First-principles data

Within r2SCAN+rVV10, Mn2RhTe6 in P-31m is found to have a unit-cell volume (9 atoms) of 231.2 Å³ and a volume per atom of 25.69 Å³.

MnPdBi in F-43m was studied in r2SCAN+rVV10, where its volume of the conventional unit cell (12 atoms) equals 254.4 Å³ and its volume per atom equals 21.20 Å³.

CoPd in R-3m was studied in PET-OMat-S (machine-learned potential), where its unit cell volume (hexagonal axes) equals 80.17 Å³ and its number of atoms in the cell equals 6.

CsTl2NbTe2Se2 in Fmm2 was studied in DFT-PBEsol, where its unit-cell volume (Z = 4) equals 1109 Å³.

Within DFT-HSE06, Li2In2GeS6 in Cc is found to have a cell volume of 1019 Å³ and a number of atoms in the cell of 44.

Within DFT-r2SCAN, PbBe3ScAlO7 in Cmc21 is found to have a unit cell volume (52 atoms) of 514.8 Å³.

V6Mo5Cr in Cmmm was studied in DFT-r2SCAN, where its cell volume V (24 atoms) equals 337.9 Å³.

ordered Si0.5Sn0.5 in P-3m1 was studied in PET-MAD-S 1.6 (machine-learned potential), where its unit cell volume equals 107.9 Å³, its number of atoms in the cell equals 4 and its volume per atom equals 26.97 Å³.

La2Ni2Sn in C2/c was studied in DFT-r2SCAN, where its conventional cell volume equals 444.8 Å³ and its number of formula units Z equals 4.

SrZn3Ga in I4mm was studied in DFT-PBEsol, where its volume of the unit cell equals 195.8 Å³ and its number of formula units Z equals 2.

Within DFT (LDA), InAl2AsBi2 in Cm is found to have a volume of the unit cell (12 atoms) of 352.6 Å³ and a volume per atom of 29.38 Å³.

Within BEEF-vdW, Fe2Al3Si in Fd-3m is found to have a volume of the conventional unit cell (96 atoms) of 1241 Å³.

Within DFT-r2SCAN, MoFeRuZn in F-43m is found to have a cell volume (Z = 4) of 218.1 Å³.

Al4NSb3 in P-4m2 was studied in DFT-PBEsol, where its cell volume (Z = 1) equals 181.8 Å³.

Within DFT-r2SCAN, LaCu3B in Pm-3m is found to have a unit cell volume (Z = 1) of 76.00 Å³ and a volume per atom of 15.20 Å³.

Within DFT-PBEsol, Sr4BiMoH4 in Cmmm is found to have a cell volume (Z = 2) of 445.6 Å³.

Within vdW-DF-cx, Ba2CuZn in P6_3/mmc is found to have a unit cell volume (8 atoms) of 280.9 Å³ and a volume per atom of 35.11 Å³.

Within GFN1-xTB (tight binding), SiGe in Amm2 is found to have a unit-cell volume of 369.2 Å³, a number of formula units Z of 8 and a volume per atom of 23.08 Å³.

ZnHgS2 in Pmn2_1 was studied in HISS, where its conventional cell volume equals 187.5 Å³ and its number of formula units Z equals 2.

BiTaO4 in Pnna was studied in B3LYP, where its unit-cell volume (Z = 4) equals 345.6 Å³.

AgCuBi in C2/m was studied in r2SCAN+SOC, where its unit cell volume (Z = 4) equals 261.5 Å³.

Cd3ZnS3Te in R3m was studied in LC-ωPBE, where its volume of the conventional unit cell (hexagonal axes) equals 601.6 Å³, its number of formula units Z equals 3 and its volume per atom equals 25.07 Å³.

Ga2AlNAs2 in P3m1 was studied in DFT-PBE, where its conventional cell volume (6 atoms) equals 116.6 Å³ and its volume per atom equals 19.43 Å³.

Within DFT-r2SCAN, NaZnSnSb in P61 is found to have a cell volume V of 649.4 Å³ and a number of atoms in the cell of 24.

Within DFT-r2SCAN, MoPd2Ir in Cmcm is found to have a unit cell volume (Z = 4) of 235.6 Å³.

AgSb2AlTe5 in P3m1 was studied in r2SCAN+rVV10, where its unit cell volume (9 atoms) equals 259.6 Å³.

Within DFT-r2SCAN, Gd3WO6Cl3 in P63/m is found to have a conventional cell volume of 382.7 Å³, a number of atoms in the cell of 26 and a volume per atom of 14.72 Å³.

Within PBE+U, YFe3Ga4O12 in C2 is found to have a unit-cell volume of 501.6 Å³, a number of atoms in the cell of 40 and a volume per atom of 12.54 Å³.

Ti2Ru in P-3m1 was studied in r2SCAN+rVV10, where its unit cell volume (Z = 2) equals 90.53 Å³ and its volume per atom equals 15.09 Å³.

Heusler MgNi2In in Fm-3m was studied in DFT-PBE, where its unit cell volume equals 237.0 Å³ and its number of formula units Z equals 4.

SrRuO3 in C2/m was studied in DFT-PBE, where its cell volume (30 atoms) equals 394.3 Å³.

Within DFT-r2SCAN, Zr27TiTe26 in P-6m2 is found to have a volume of the unit cell of 1311 Å³ and a number of formula units Z of 1.